First-principles data

At the r²SCAN level, VCrIrPt (space group #47) shows a volume of the conventional unit cell (4 atoms) of 55.68 Å³. According to r²SCAN, Zr3Mo2Al3B (space group P-62m) has a volume of the conventional unit cell of 149.9 Å³ and a number of formula units Z of 1. According to r2SCAN+rVV10, ZnRuP$_{2}$O$_{7}$ (space group #14) has a volume of the conventional unit cell (44 atoms) of 484.4 Å³. According to r²SCAN, Cu$_{2}$PdAuO$_{4}$ (space group #58) has a volume of the conventional unit cell of 194.6 Å³ and a number of atoms in the cell of 16. At the r²SCAN level, La2RhZn (space group P21/m) shows a volume of the conventional unit cell (8 atoms) of 206.8 Å³. According to PBEsol, Ti6GaAlC2 (space group P4/mmm) has a volume of the conventional unit cell of 141.1 Å³ and a number of atoms in the cell of 10. According to rVV10, Mo$_{3}$Se$_{3}$STe$_{2}$ (space group #8) has a volume of the conventional unit cell of 406.1 Å³, a number of atoms in the cell of 18 and a volume per atom of 22.56 Å³. According to MACE-MPA-0 (machine-learned potential), BaLiSi (space group #194) has a volume of the conventional unit cell (6 atoms) of 177.9 Å³. According to r2SCAN+rVV10, K$_{3}$CuAu$_{2}$Cl$_{9}$ (space group #164) has a volume of the conventional unit cell (Z = 1) of 362.7 Å³. According to LDA, Cu$_{2}$Al$_{2}$SSe$_{3}$ (space group #5) has a volume of the conventional unit cell of 319.8 Å³ and a number of formula units Z of 2. According to r²SCAN, K$_{2}$LiGaF$_{6}$ (space group #225) has a volume of the conventional unit cell (Z = 4) of 498.0 Å³. At the LDA level, Sb$_{3}$Se$_{3}$O (space group #176) shows a volume of the conventional unit cell (Z = 2) of 360.1 Å³.